compound; space group; system; method; result
KPbHF6; P1; -; r2SCAN meta-GGA; "average Bader volume of K 20.2 Å³; average Bader volume of Pb 13.4 Å³; average Bader volume of H 0.8 Å³; average Bader volume of F 16.3 Å³"
LaLu2In3; P4/mmm; -; r2SCAN meta-GGA; min. optical phonon freq. at Γ (imag. as negative) 59.24 cm⁻¹
PtCrSbO6; P42nm; -; r2SCAN + spin-orbit coupling; "magnetic anisotropy energy density -0.30 MJ/m³; E_MCA -0.18 meV per magnetic atom"
Mg4Sc5Ni; P4/mmm; +2% uniaxial strain along [001]; r2SCAN meta-GGA; calculated band gap E_g 0.00 eV